Simulation summary

Formula	Space group	System	Theory	Remark	Result
LaAu5	P6/mmm	-	PBEsol	-	formation enthalpy -0.45 eV/atom
Al3BAs4	R3m	-	PBEsol	-	direction-averaged hole mass mh (harmonic mean) 0.173 m₀
Li5 O9 P2 V1	Ibam	-	r2SCAN+U shifted to the HSE06 gap	-	theoretical onset energy in excess of the band gap Eg 0.00 eV; direct absorption onset at α = 10 μm⁻¹ 3.07 eV; direct contribution to the absorption coefficient at 589 nm 0.00 per μm; limiting efficiency of a 0.5-micrometre-thick solar cell based on the direct absorption spectrum 3.0 %
B2 Co5 Sc2 Ta1	P4/mbm	-	r2SCAN	-	electric field gradient Vzz at Sc 1.98 ×10²¹ V/m²; η of the EFG at Sc 0.49; absolute value of eQV_zz/h at the scandium nucleus 10.5 MHz; position of the highest-frequency peak in the scandium NQR spectrum 2.20 MHz; electric field gradient Vzz at Ta -15.5 ×10²¹ V/m²; η of the EFG at Ta 0.13
Mg1 O6 Pa1 Sb1	P-31c	-	r2SCAN	-	me* 7.30 m₀
Lu	P63/mmc	uniaxial strain ∥ [11-20]: +1.5%, transverse dimensions constant	PBEsol	-	minimum optical phonon frequency ω_min at the Γ point (imaginary modes negative) 72.78 cm^-1
Br5 Cs2 O1 Tc1	I4mm	-	r2SCAN+rVV10	-	per-atom electron population of the occupied Br(4p) states 5.5; normalized first moment of the occupied Br 4p projected density of states about the VBM -2.12 eV
As3 Nb3 P1 Sb2 Ta3	C2	-	r2SCAN	without LO-TO splitting	highest Γ-point phonon frequency 347 cm^-1